1. tetragonal HfH2: PET-OMAD-S (machine-learned potential) bulk modulus B0 155 GPa
2. GeSnSSe (R3m): PET-OMAD-S (machine-learned potential) (remark: without LO-TO splitting) maximum zone-center phonon frequency (no LO-TO splitting) 219 1/cm
3. MgMnVTe3 (R3m): r2SCAN+rVV10 mass density 5.35 g/cm³, energy above the convex hull of competing phases 93 meV/atom, cohesive energy 3.60 eV/atom
4. LaScAg2 intermetallic (Fm-3m, cubic), (111) surface: GGA-PBE surface energy σ 0.92 J/m^2
5. cesium strontium manganese arsenide (CsSrMn3As3) (P4/nmm, tetragonal): r2SCAN+rVV10 largest atomic magnetic moment 3.91 μ_B, saturation magnetization 0.00 T, ferromagnetic stabilization energy relative to the lowest competing magnetic order -426 meV per magnetic atom
6. Heusler ScPd2Ga: r²SCAN enthalpy of formation -0.88 eV/atom
7. GeCrTe3 (R-3, rhombohedral), two-dimensional structure, 2L: r2SCAN+D3(BJ) cleaving energy 0.34 J/m^2
8. Mn3(BO3)2 (C2/m), double counting: following, kelvin: 600: PBEsol+DMFT at 600 K magnetic-ion PDOS normalized to the total DOS at the poorer DMFT gap edge (0 when the gap is absent or determined by a wide band) 0.0 %, mean persistent Mn moment (DMFT) 4.9 μ_B
9. HfTi3Si2Ge2 (Pm): DFT-LDA density of states within about 0.2 eV of the Fermi energy 0.300 states/eV per atom
10. EuPd3 intermetallic (Pm-3m, cubic): GGA-PBE theoretical VBM–CBM gap 0.00 eV
11. potassium lithium bromide (KLi4Br5) (Cmc21, orthorhombic): r2SCAN+rVV10 mass density 2.80 g/cm³, energy above the convex hull of competing phases 41 meV/atom, cohesive energy 3.23 eV/atom
12. C (Fd-3m, cubic), at p = 12 GPa: SCC-DFTB (tight binding) theoretical VBM–CBM gap 7.09 eV; vs observed: C (diamond, Fd-3m) at ambient pressure: band gap = 5.4 eV (0 K)